Calculated properties

orthorhombic BaTm$_{2}$S$_{4}$ [Pnma], (0 0 1) slab, terminated by S over BaS, from the bulk band edges by r²SCAN+rVV10 (remark: 4f levels left out) -> surface electron affinity χ 3.73 eV
Cu2CoSnSe4 [I-42m], (001) surface, ending in half a plane of Cu over 2 Se, from the bulk band edges by HSE06 hybrid DFT -> surface electron affinity χ 4.38 eV
orthorhombic Al$_{2}$SiO$_{5}$ [Pnnm], (1 1 0) slab, terminated by 2 O over half a layer of Al$_{2}$Si$_{2}$O$_{2}$ and O, from the bulk band edges by HSE06 hybrid DFT -> surface electron affinity χ 3.61 eV
orthorhombic Ho$_{3}$GaS$_{6}$ [Cmc2$_{1}$], (1 1 0) slab, terminated by S over Ho, S and S, from the bulk band edges by HSE06 hybrid DFT (remark: 4f levels left out) -> surface electron affinity χ 3.37 eV
C12H8Cl2CoN4S2 [P-1], (110) surface, ending in half a plane of H over H, from the bulk band edges by r²SCAN+rVV10 -> surface electron affinity χ 3.78 eV
CsAgBr$_{2}$, (100) slab, around 10 angstroms thick, outermost silver swapped out for gold by PBEsol+D3(BJ) -> electron affinity χ 3.08 eV
Cu2Al2SeS3 [C2], (20-1) surface, ending in S over Al, from the bulk band edges by HSE06 hybrid DFT -> surface electron affinity χ 3.49 eV
tetragonal SrGeN$_{2}$ [I$\bar{4}$2d], (1 1 0) slab, 8.0 Å slab by vdW-DF-cx -> surface electron affinity χ 1.78 eV
tetragonal PuOF [P4/nmm], (1 0 0) slab, 3.9 Å slab by DFT (PBEsol) -> surface electron affinity χ 2.67 eV
PbSnTe$_{2}$, (11$\bar{2}$0) slab, slab thickness ca. 9 Å, Miller indices {110} referred to the underlying cubic lattice by HSE06 hybrid DFT -> electron affinity χ 3.77 eV
orthorhombic BaAl$_{2}$Si$_{3}$O$_{4}$N$_{4}$ [Cmc2$_{1}$], (1 1 0) slab, terminated by Ba over N, from the bulk band edges by HSE06 hybrid DFT -> surface electron affinity χ 0.49 eV
Ba4Zr3O10 [I4/mmm], (102) surface, ending in ZrO2 over BaO, BaO, ZrO2 and BaO, from the bulk band edges by HSE06 hybrid DFT -> surface electron affinity χ 0.62 eV
cubic Zn$_{3}$N$_{2}$ [Ia$\bar{3}$], (1 1 0) slab, terminated by Zn over Zn$_{2}$N, from the bulk band edges by HSE06 hybrid DFT -> surface electron affinity χ 3.66 eV
Rb3BiSe3 [P213], (210) surface, ending in Bi over Rb, from the bulk band edges by HSE06 hybrid DFT -> surface electron affinity χ 1.67 eV
monoclinic BaYCuSe$_{3}$ [P2$_{1}$/m], (0 1 0) slab, 4.1 Å slab by HISS -> surface electron affinity χ 2.61 eV
ordered Hf$_{0.75}$Zr$_{0.25}$S$_{2}$, two-dimensional (2D) nanosheet by HSE06 hybrid DFT -> electron affinity χ 4.97 eV
orthorhombic CaCTeO$_{5}$ [Pbca], (0 1 0) slab, terminated by O over Ca, from the bulk band edges by HSE06 hybrid DFT -> surface electron affinity χ 2.06 eV
orthorhombic CaYCuSe$_{3}$ [Cmcm], (0 1 0) slab, terminated by Ca over 2 Se, from the bulk band edges by r2SCAN meta-GGA -> surface electron affinity χ 2.31 eV
trigonal ordered Cd$_{0.5}$Zn$_{0.5}$Se [P3m1], (10$\bar{1}$2) slab, terminated by half a layer of Se over CdSe, from the bulk band edges by HSE06 hybrid DFT -> surface electron affinity χ 4.71 eV
tetragonal CsRb$_{2}$SiF$_{7}$ [P4/mbm], (2 1 0) slab, terminated by Rb over CsF (out of CsSiF), F, 2 F, Si (out of CsSiF) and 2 F, from the bulk band edges by r2SCAN meta-GGA -> surface electron affinity χ -0.74 eV
rutile-type MnF$_{2}$, (1 1 0) slab, terminated by F over Mn$_{2}$F$_{2}$, from the bulk band edges by r²SCAN+U -> surface electron affinity χ 3.27 eV
Ca2SiS4 [Pnma], (121) surface, ending in S over 2 S, from the bulk band edges by r2SCAN meta-GGA -> surface electron affinity χ 2.93 eV
monoclinic ordered HfSe$_{0.5}$Te$_{1.5}$ [Pm], two-dimensional (2D) nanosheet, 3 monolayers by HISS (remark: doubtful) -> surface electron affinity χ 4.82 eV
monoclinic CuC$_{4}$ONH$_{7}$Cl [C2/m], (1 0 0) slab, terminated by O (out of CuC$_{2}$ONH$_{2}$) over H (out of 3 H), C, CH$_{2}$, 2 H (out of 3 H), CuC$_{2}$NH$_{2}$ (out of CuC$_{2}$ONH$_{2}$) and 2 Cl, from the bulk band edges by HSE06 hybrid DFT -> surface electron affinity χ 1.96 eV